Simulation summary

compound & space group & system & lab value & method & remark & result \\
\hline
Ba$_{2}$SrO$_{3}$ & Immm & Ba$_{\mathrm{Sr}}$ defect & - & r²SCAN with HSE06 band edges & - & transition level below conduction band (+1/0) 3.49 eV \\
Ca$_{3}$Ge$_{2}$N$_{2}$ & P2$_{1}$/m & - & - & r²SCAN & - & daylight through a 10 nm film 55 %; width of hyperbolic range 1.02 eV; mean interband ε2 from 800 to 2500 nm 1.5 \\
Ca$_{3}$Hf$_{2}$ZrAs$_{6}$ & C2/m & - & - & r²SCAN & - & volume 22.9 Å³ per atom \\
natisite-type Li$_{2}$TiSiO$_{5}$ & - & hole transport & - & HSE06 + spin-orbit coupling & - & Seebeck coefficient at 900 K (doping 1e+18 per cm³) 719 μV/K; Seebeck coefficient at 900 K (doping 1e+19 per cm³) 521 μV/K; Seebeck coefficient at 900 K (doping 1e+20 per cm³) 326 μV/K; Seebeck coefficient at 900 K (doping 1e+21 per cm³) 160 μV/K \\
C$_{16}$H$_{12}$ClFO$_{3}$S & P$\bar{1}$ & - & - & r²SCAN+rVV10 & - & mean electron mass 13.00 electron masses \\
amorphous Sn/Ga-doped ZnO (18 cation % Sn and 6 cation % Ga) & - & - & - & r²SCAN+rVV10 & a learned potential made the glass & harmonic heat capacity (100 K) 0.215 J/(g K); harmonic heat capacity (150 K) 0.306 J/(g K); harmonic heat capacity (200 K) 0.375 J/(g K); harmonic heat capacity (250 K) 0.425 J/(g K); harmonic heat capacity (300 K) 0.461 J/(g K); harmonic heat capacity (400 K) 0.506 J/(g K) \\
MgCdO$_{2}$ & R3m & V$_{\mathrm{Mg}}$ defect & - & r²SCAN with HSE06 band edges & - & transition level above valence band (+2/+1) 0.25 eV; transition level below conduction band (+2/+1) 1.92 eV; transition level above valence band (-1/-2) 1.61 eV; transition level below conduction band (-1/-2) 0.56 eV \\
FeCr$_{2}$S$_{4}$ & C2/m & -2.4% equibiaxial strain in (001), other strain components zero & - & PBEsol+DMFT & - & largest lasting moment of a d shell in the paramagnet 0.497 μB; largest instantaneous moment of a d shell 2.004 μB; mass enhancement of the quasiparticles 1.529 \\
BaMn$_{3}$Fe$_{3}$O$_{11}$ & Cmcm & - & - & r²SCAN+U & - & shear modulus 87.5 GPa; Young's modulus 225 GPa; Poisson ratio 0.29; density 5.52 g/cm³; hydrostatic bulk modulus 173 GPa; universal anisotropy index 0.17 \\
AgSn2Bi & Cmcm & - & - & r²SCAN+rVV10 & - & nearest neighbours (Ag–Sn) 2.97 Å; nearest neighbours (Ag–Bi) 3.02 Å \\
KGeAsTe$_{3}$ & P2$_{1}$/m & - & - & r²SCAN+rVV10 & - & energy above hull 46 meV/atom; cohesive energy 2.95 eV/atom; density 4.91 g/cm³; formation energy with spin-orbit coupling -0.353 eV/atom \\
CaTiGeO$_{5}$ & C2/c & - & - & TASK & - & calculated excess of the least direct gap over the band gap in TASK 0.04 eV \\
CsSnIO$_{6}$ & P312 & - & - & r²SCAN & - & energy above hull 45 meV/atom; cohesive energy 3.62 eV/atom; density 4.74 g/cm³; formation energy with spin-orbit coupling -1.136 eV/atom \\
amorphous germanium-silicon-tellurium-selenium (5 at.% Ge, 11 at.% Si, 23 at.% Te and 61 at.% Se) & - & - & - & r²SCAN+rVV10 & a learned potential made the glass & density 4.347 g/cm³; Young's modulus 13.927 GPa; mean coordination 2.360; mean bond length 2.430 Å; formation energy -0.114 eV/atom \\
Sr$_{6}$YFe(BO$_{3}$)$_{6}$ & R$\bar{3}$ & - & - & r²SCAN+U and HSE06 & - & strongest infrared line 1192 cm-1; strongest infrared line's intensity 7789 km/mol; total infrared intensity 24994 km/mol; highest polar longitudinal frequency 1352 cm-1 \\
CoPtTeO$_{6}$ & P4$_{2}$nm & - & - & r²SCAN+U & - & distance to the next valence band of its spin 0.00 eV \\
FeNi$_{2}$ZnN & P4/mmm & - & - & r²SCAN & - & elastic constant (C11) 350 GPa; elastic constant (C12) 127 GPa; elastic constant (C13) 108 GPa; elastic constant (C33) 372 GPa; elastic constant (C44) 64.2 GPa; elastic constant (C66) 57.7 GPa \\
Y6Cu5Au & Cmmm & - & - & r²SCAN & - & plasma frequency 4.54 eV; rms Fermi velocity 5.63 ×10⁵ m/s; resistivity times mean free path 14.0 ×10⁻¹⁶ Ω m²; lowest plasma frequency 4.30 eV; highest plasma frequency 4.68 eV; resistivity times mean free path along best axis 13.1 ×10⁻¹⁶ Ω m² \\
La3Zn2Si2 & Immm & - & - & r²SCAN & - & nearest neighbours (Zn–Zn) 2.46 Å; nearest neighbours (Zn–Si) 2.50 Å; nearest neighbours (La–Zn) 3.19 Å \\
Nb$_{3}$WMo$_{4}$ & P4/mmm & - & - & r²SCAN & - & field gradient Vzz (W) -1.55 ×10²¹ V/m²; field gradient's asymmetry (W) 0.00; field gradient Vzz (Mo) -1.73 ×10²¹ V/m²; field gradient's asymmetry (Mo) 0.98; quadrupole coupling size (Mo) 0.919 MHz; highest NQR line (Mo) 0.244 MHz \\
NaBa$_{2}$Ni$_{3}$O$_{6}$ & C2/m & - & - & r²SCAN + spin-orbit coupling & - & magnetic anisotropy constant 0.089 MJ/m³; magnetic anisotropy energy 0.092 meV per magnetic atom; spin magnetisation 0.07 T \\
TiO(IO3)2 & Cmc21 & - & - & r²SCAN+rVV10 and r²SCAN & signs depend on the cell's orientation & piezoelectric stress coefficient (e15) 0.13 C/m²; piezoelectric stress coefficient (e24) 0.05 C/m²; piezoelectric stress coefficient (e31) 0.25 C/m²; piezoelectric stress coefficient (e32) 0.18 C/m²; piezoelectric stress coefficient (e33) 2.16 C/m² \\
CaFeOS & P6$_{3}$mc & - & - & r²SCAN & - & quadrupole coupling size (S) 2.38 MHz; highest NQR line (S) 1.20 MHz \\
Ta$_{3}$Fe$_{8}$In & P3m1 & - & - & r²SCAN & - & electrons per atom (filled shells, In 5p) 2.7; band centre from the Fermi level (filled shells, In 5p) -3.76 eV \\
C$_{17}$H$_{9}$Cl$_{2}$NO$_{3}$Pb & P$\bar{1}$ & - & - & r²SCAN+rVV10 & - & hole mass (along a) 2.3 m_e \\
CdIn$_{2}$O$_{4}$ & I4$_{1}$/amd & - & - & SG4 & - & calculated widest gap near the Fermi level 0.968 eV; calculated gap between filled and empty levels 0.968 eV \\
MgYAu$_{4}$Al$_{2}$ & R$\bar{3}$m & V$_{\mathrm{Au}}^{0}$ defect (14-fold site), cell size N$_{atoms}$ = 32 & - & r²SCAN+rVV10 & - & density of states within about 0.4 eV of the Fermi level 0.365 states/eV per atom \\
VRh$_{8}$ & I4/mmm & at p = 3 GPa & - & HSE & - & calculated band gap 0.00 eV \\
zincblende InBi & - & - & InBi (P4/nmm): thermal conductivity = 0.011 W/(cm K), or 1.1 W/(m K) & GGA-PBEsol & doubtful: two programs disagree under PBEsol & mean lattice thermal conductivity at 300 K 6.395 W/(m K); mean lattice thermal conductivity at 300 K with a single isotope of each element 6.398 W/(m K) \\
Ga$_{2}$AsSe$_{4}$ & P4/nnc & - & - & r²SCAN+rVV10 & - & electron density of states mass 1.3 m_e; effective density of conduction states at 300 K 3.6e+19 per cm³; distance to the next conduction band 0.00 eV; hole mass 0.91 m_e; hole density of states mass 2.0 m_e; effective density of valence states at 300 K 7.2e+19 per cm³ \\
MoRu$_{3}$Si$_{2}$ & P4/mmm & - & - & HSE & - & energy of formation -0.61 eV per atom \\
Y$_{2}$CuAl$_{8}$ & P4/mmm & - & - & r²SCAN & - & shear modulus 58.1 GPa; Young's modulus 141 GPa; Poisson ratio 0.21; density 3.78 g/cm³; hydrostatic bulk modulus 81.8 GPa; universal anisotropy index 0.10 \\